Computed values

RbCuCl₃ (space group C2/c); r²SCAN+rVV10; elastic constant (C11): 38.6 GPa; elastic constant (C12): 13.2 GPa; elastic constant (C13): 9.4 GPa; elastic constant (C22): 40.3 GPa; elastic constant (C23): 8.6 GPa; elastic constant (C33): 38.4 GPa
SrRhPdSb₂ (space group P4/nmm); r2SCAN; elastic constant (C11): 123 GPa; elastic constant (C12): 64.9 GPa; elastic constant (C13): 78.7 GPa; elastic constant (C33): 133 GPa; elastic constant (C44): 29.3 GPa
BiGaCr₂S₆ (space group P2₁/m); r2SCAN; elastic constant (C46): -1.9 GPa
ScZrFeCo (space group F4̄3m); r2SCAN; elastic constant (C11): 229 GPa; elastic constant (C12): 55.3 GPa; elastic constant (C44): 55.4 GPa
TaMn₂ Laves phase; r2SCAN; elastic constant (C11): 266 GPa; elastic constant (C12): 17.6 GPa; elastic constant (C13): 51.8 GPa; elastic constant (C33): 302 GPa; elastic constant (C44): 108 GPa
Nb₄Co₂N (space group Fd3̄m); r2SCAN; elastic constant (C11): 365 GPa; elastic constant (C12): 164 GPa; elastic constant (C44): 105 GPa
C₁₈H₃₈N₄O₇ (space group C2); r²SCAN+rVV10; elastic constant (C11): 16.7 GPa; elastic constant (C12): 9.0 GPa; elastic constant (C13): 8.5 GPa; elastic constant (C22): 19.5 GPa; elastic constant (C23): 11.7 GPa; elastic constant (C33): 33.5 GPa
CaRu2Al2B (space group P4/mmm); r2SCAN; elastic constant (C11): 339 GPa; elastic constant (C12): 78.9 GPa; elastic constant (C13): 45.5 GPa; elastic constant (C33): 197 GPa; elastic constant (C44): 57.2 GPa; elastic constant (C66): 99.2 GPa
Gd₂CCl (space group R3̄m); r2SCAN; elastic constant (C11): 154 GPa; elastic constant (C12): 36.1 GPa; elastic constant (C13): 41.1 GPa; elastic constant (C33): 114 GPa; elastic constant (C44): 44.1 GPa; elastic constant (C14): 13.2 GPa
Ca₆Sn₂NSe (space group Fm3̄m); r²SCAN+rVV10; elastic constant (C11): 96.5 GPa; elastic constant (C12): 24.5 GPa; elastic constant (C44): 27.1 GPa
Sr6GaN2 (space group C2/m); r²SCAN+rVV10; elastic constant (C44): 22.1 GPa; elastic constant (C55): 19.6 GPa; elastic constant (C66): 22.2 GPa; elastic constant (C15): 9.3 GPa; elastic constant (C25): 0.8 GPa; elastic constant (C35): -10.5 GPa
Bi2GeO5 (space group Cm); r2SCAN; elastic constant (C46): 1.5 GPa
Se₂S (space group C2); r²SCAN+rVV10 and r²SCAN; elastic constant (C11): 22.4 GPa; elastic constant (C12): 6.9 GPa; elastic constant (C13): 18.7 GPa; elastic constant (C22): 19.0 GPa; elastic constant (C23): 18.2 GPa; elastic constant (C33): 96.7 GPa
GdY₁₅O₂₄ (space group C2); r²SCAN and HSE06; elastic constant (C11): 241 GPa; elastic constant (C12): 112 GPa; elastic constant (C13): 92.7 GPa; elastic constant (C22): 222 GPa; elastic constant (C23): 113 GPa; elastic constant (C33): 241 GPa
Sc6Ge2TeS3 (space group C2/m); r2SCAN; elastic constant (C11): 180 GPa; elastic constant (C12): 38.0 GPa; elastic constant (C13): 35.8 GPa; elastic constant (C22): 152 GPa; elastic constant (C23): 61.6 GPa; elastic constant (C33): 156 GPa
PbCu₃V₂O₈Cl₂ (space group Ibam); r2SCAN; elastic constant (C44): 32.4 GPa; elastic constant (C55): 55.6 GPa; elastic constant (C66): 32.0 GPa
BiFe₂SnO₆ (space group P1); r²SCAN+U; elastic constant (C11): 261 GPa; elastic constant (C12): 137 GPa; elastic constant (C13): 102 GPa; elastic constant (C22): 277 GPa; elastic constant (C23): 103 GPa; elastic constant (C33): 179 GPa
Ti₂Ge₃Si (space group C222₁); r2SCAN; elastic constant (C44): 70.4 GPa; elastic constant (C55): 95.3 GPa; elastic constant (C66): 98.9 GPa
Sc₂PdAl (space group P4/mmm); r2SCAN; elastic constant (C11): 139 GPa; elastic constant (C12): 87.6 GPa; elastic constant (C13): 76.7 GPa; elastic constant (C33): 124 GPa; elastic constant (C44): 59.6 GPa; elastic constant (C66): 71.5 GPa
Th₃N₄ (space group R3̄m); r2SCAN; elastic constant (C11): 288 GPa; elastic constant (C12): 175 GPa; elastic constant (C13): 95.5 GPa; elastic constant (C33): 176 GPa; elastic constant (C44): 69.6 GPa; elastic constant (C14): 41.5 GPa
Mn₂Al₃ (space group P4₁32); r2SCAN; elastic constant (C11): 151 GPa; elastic constant (C12): 50.6 GPa; elastic constant (C44): 70.4 GPa
Au₄InSnSb₂ (space group I4/mmm); r2SCAN; elastic constant (C11): 167 GPa; elastic constant (C12): 46.1 GPa; elastic constant (C13): 45.2 GPa; elastic constant (C33): 151 GPa; elastic constant (C44): 1.4 GPa; elastic constant (C66): 6.3 GPa
MgCu₄Ge₂ (space group R3̄m); r2SCAN; elastic constant (C11): 180 GPa; elastic constant (C12): 91.3 GPa; elastic constant (C13): 59.7 GPa; elastic constant (C33): 97.4 GPa; elastic constant (C44): 16.1 GPa; elastic constant (C14): 16.5 GPa
BaCaCuF₇ (space group P2₁/c); r2SCAN; elastic constant (C44): 29.9 GPa; elastic constant (C55): 22.8 GPa; elastic constant (C66): 31.5 GPa; elastic constant (C15): 7.8 GPa; elastic constant (C25): -5.7 GPa; elastic constant (C35): 1.4 GPa